Cl2 Fe1 O2 Sc1 (Pmm2, no. 25) by r2SCAN+U+rVV10 → volume of the unit cell (Z = 1) 104.5 Å³, volume per atom 17.42 Å³
Nb2VAu2 intermetallic (I4/mmm, no. 139) by r2SCAN+SOC → volume of the unit cell (Z = 2) 167.3 Å³
LiYTe2 (R-3m) by HSE06 → volume of the unit cell (hexagonal axes) 342.1 Å³, number of formula units Z 3, volume per atom 28.51 Å³
BaSc4Ga5 (P4/mmm) by BEEF-vdW → volume of the unit cell (Z = 1) 213.8 Å³
TaRu2Ag intermetallic (I-4m2, no. 119) by HSE06 → volume of the unit cell (8 atoms) 120.3 Å³, volume per atom 15.04 Å³
Cl1 Se3 Tl1 (P2, no. 3) by r2SCAN+rVV10 → volume of the unit cell (Z = 1) 143.8 Å³
Li2MgIrSi (lithium magnesium iridium silicide) (R3m, no. 160) by r2SCAN → volume of the unit cell (hexagonal axes, 15 atoms) 210.8 Å³
zinc-blende magnesium sulfide by PET-OMAD-S (machine-learned potential) → volume of the unit cell (8 atoms) 180.4 Å³
Ag4Pt2GaGe (silver platinum gallium germanide) (P-6m2, no. 187) by SevenNet-l3i5 (machine-learned potential) → volume of the unit cell (Z = 1) 143.8 Å³
B2 Sb1 Te1 Zr4 (P-6m2, no. 187) by r2SCAN+rVV10 → volume of the unit cell 153.2 Å³, number of formula units Z 1
MgTeSe4 (P2/c) by HSE06 → volume of the unit cell (12 atoms) 323.5 Å³, volume per atom 26.95 Å³
Ag1 Au1 Cs2 P2 Rb2 (C2, no. 5) by PET-OMat-S+D3(BJ) (machine-learned potential) → volume of the unit cell 514.9 Å³, number of atoms in the cell 16